Calculated properties

crystal & symmetry & functional & remark & result \\
\hline
MoZrTiSe$_{6}$ & Cm & rev-vdW-DF2 & - & volume of the conventional unit cell (Z = 2) 392.0 Å³ \\
CaFe$_{4}$Sb$_{12}$ & Im$\bar{3}$ & r2SCAN & - & volume of the conventional unit cell (Z = 2) 778.6 Å³ \\
yttrium hexaboride (YB$_{6}$) & Pm$\bar{3}$m & r2SCAN & - & volume of the conventional unit cell 68.30 Å³; number of formula units Z 1 \\
MnAuF$_{3}$ & I4/mmm & r2SCAN+U & - & volume of the conventional unit cell 332.2 Å³; number of formula units Z 4 \\
CaLaH$_{5}$ & P4/mmm & r2SCANh & - & volume of the conventional unit cell 81.83 Å³; number of formula units Z 1; volume per atom 11.69 Å³ \\
Mg7Ag & Im-3m & PBE & - & volume of the conventional unit cell 345.1 Å³; number of formula units Z 2 \\
SrTl$_{2}$ & P6$_{3}$/mmc & r2SCAN & - & volume of the conventional unit cell 188.6 Å³; number of formula units Z 2 \\
ZrWAg & P4/nmm & PBEsol & doubtful: the cell's symmetry or starting geometry may have kept it from a lower structure & volume of the conventional unit cell (6 atoms) 109.0 Å³; volume per atom 18.16 Å³ \\
MAX-phase Ti$_{2}$GaN & - & PBE & - & volume of the conventional unit cell 104.9 Å³; number of atoms in the cell 8 \\
InSi2Sb & I4/mmm & r2SCAN+rVV10 & - & volume of the conventional unit cell 411.2 Å³; number of formula units Z 4 \\
Cd2Zn3I8 & P21/m & r2SCANh & - & volume of the conventional unit cell 1016 Å³; number of atoms in the cell 26 \\
Y$_{3}$GaN$_{4}$ & R$\bar{3}$m & LDA & - & volume of the conventional unit cell (hexagonal axes, 24 atoms) 306.3 Å³; volume per atom 12.76 Å³ \\
LaTlInSbSe$_{4}$ & P2/m & r2SCAN & - & volume of the conventional unit cell 243.4 Å³; number of atoms in the cell 8 \\
InAlO$_{3}$ & P6$_{3}$/mmc & PBEsol & - & volume of the conventional unit cell 109.5 Å³; number of formula units Z 2 \\
Sr$_{3}$Nb$_{2}$O$_{8}$ & R$\bar{3}$m & SevenNet-l3i5+D3(BJ) (machine-learned potential) & - & volume of the conventional unit cell (hexagonal axes) 619.2 Å³; number of formula units Z 3 \\
Cs$_{2}$HfO$_{3}$ & Cmcm & r2SCAN & - & volume of the conventional unit cell 516.7 Å³; number of atoms in the cell 24 \\
V$_{6}$Mo & P$\bar{1}$ & PBEsol & - & volume of the conventional unit cell 92.94 Å³; number of atoms in the cell 7 \\
HfBi$_{3}$ & Cmcm & r2SCAN & - & volume of the conventional unit cell 449.1 Å³; number of formula units Z 4 \\
Bi$_{2}$InTe$_{4}$ & R$\bar{3}$m & r2SCAN+rVV10 & - & volume of the conventional unit cell (hexagonal axes) 699.1 Å³; number of formula units Z 3 \\
GaB & R3m & PET-OMat-S (machine-learned potential) & doubtful: it relaxed to a cell whose proportions differ from the given one's by over 8% & volume of the conventional unit cell (hexagonal axes, 12 atoms) 154.7 Å³ \\
ScGa3Al2N6 & P-4m2 & WC & - & volume of the conventional unit cell (12 atoms) 141.0 Å³ \\
ZrNbC$_{2}$ & P6$_{3}$/mmc & r2SCAN & - & volume of the conventional unit cell (Z = 2) 96.64 Å³ \\
wurtzite GaN & P63mc & r2SCANh & - & volume of the conventional unit cell 45.12 Å³; number of atoms in the cell 4 \\
tetragonal zirconium trialuminide & - & MACE-MPA-0 (a learned potential that was trained on PBE), at its own relaxed structure and not DFT's & - & volume of the conventional unit cell (16 atoms) 275.0 Å³ \\